First-principles data

Task: estimate the DFT-HSE06 result for monoclinic BeInAl2SiN5 [P21, no. 4].
Answer: theoretical energy gap 4.60 eV

Q: What does r2SCAN with HSE06 band edges give for interstitial Sc in orthorhombic yttrium orthoscandate [Ibca, no. 73]?
A: The acceptor ionization energy (0/-) is 4.88 eV, the Ec − ε(0/-) is 0.74 eV, the ε(-/2-) − Ev is 5.07 eV, the Ec − ε(-/2-) is 0.55 eV, the ε(2-/3-) − Ev is 5.33 eV and the Ec − ε(2-/3-) is 0.29 eV.